Task: estimate the TM result for Pd2GeS6 [C2/m, no. 12].
Answer: CBM effective mass 0.76 mₑ

Task: estimate the r²SCAN+rVV10 result for CsCoScTe3 (cesium cobalt scandium telluride) [Cmcm, no. 63].
Answer: CBM effective mass 1.60 mₑ

Q: What does r²SCAN+rVV10 give for CsGdMnTe3 (cesium gadolinium manganese telluride) [Cmcm, no. 63]?
A: The CBM effective mass is 3.50 mₑ.

Q: What does r²SCAN give for LiAm(CO3)2 [C2/c, no. 15]?
A: The CBM effective mass is 19.00 mₑ.

Task: estimate the mBJ result for Ag2HgGeTe2Se2 [C2, no. 5].
Answer: CBM effective mass 0.08 mₑ

Q: What does r²SCAN give for Cd2(PO4)(OH) [P-1]?
A: The CBM effective mass is 0.43 mₑ.

Q: What does r²SCAN+rVV10 give for Cs3CuTeS9 [Cmce, no. 64]?
A: The CBM effective mass is 2.90 mₑ.

Q: What does r²SCAN+rVV10 give for CH3N4NaO2 [P21/c, no. 14]?
A: The CBM effective mass is 7.80 mₑ.

Q: What does r²SCAN+U give for CrO(PO4) [Cc, no. 9]?
A: The CBM effective mass is 49.00 mₑ.

Q: What does MGGAC give for Pb2HfZrO6 [P4/mmm] (remark: doubtful)?
A: The CBM effective mass is 0.28 mₑ.

Q: What does r²SCAN+rVV10 give for NiC6N2H4Br2 [Pmc21]?
A: The CBM effective mass is 3.60 mₑ.

Task: estimate the r²SCAN+U result for Tl2Mn(SeO4)2·6H2O [P21/c].
Answer: CBM effective mass 1.20 mₑ

Q: What does r²SCAN+rVV10 give for CdI2-type hafnium disulphide?
A: The CBM effective mass is 0.65 mₑ.

Q: What does r²SCAN+rVV10 give for Rb2CeAcTe4 (rubidium cerium actinium telluride) [P2/m, no. 10]?
A: The CBM effective mass is 29.00 mₑ.

Q: What does r²SCAN+rVV10 give for C20H20Cl2MnN4O2 [P-1]?
A: The CBM effective mass is 12.00 mₑ.

Task: estimate the r²SCAN+U result for TlSrMoF6 (thallium strontium molybdenum fluoride) [P-31c, no. 163].
Answer: CBM effective mass 0.81 mₑ

Task: estimate the r²SCAN result for Cs2BaTa2O7 [I4/mmm].
Answer: CBM effective mass 0.48 mₑ

Task: estimate the r²SCAN+U+rVV10 result for MnAl2I2Br6 [C2/m].
Answer: CBM effective mass 30.00 mₑ

Task: estimate the r²SCAN result for GdCd4O(BO3)3 [Cm].
Answer: CBM effective mass 0.41 mₑ

Q: What does r²SCAN+rVV10 give for K2ZrI2Cl4 [I4/mmm]?
A: The CBM effective mass is 1.70 mₑ.

Q: What does DFT-LDA give for double perovskite MgLa2PtO6 (remark: doubtful)?
A: The CBM effective mass is 1.92 mₑ.

Q: What does GGA-PBEsol give for Cd2SnSiN4 [I-4, no. 82]?
A: The CBM effective mass is 0.13 mₑ.

Task: estimate the r²SCAN result for CsLaO2 (cesium lanthanum oxide) [R-3m, no. 166].
Answer: CBM effective mass 0.55 mₑ

Experiment gives unstrained Kr (solid, Fm-3m) an electron mass of 0.5 m_e (from Wannier series of methyl iodide impurity, impurity absorption spectra).
Task: estimate the rVV10 result for Kr [P63/mmc] (+2% uniaxial strain along [1-100]).
Answer: CBM effective mass 0.43 mₑ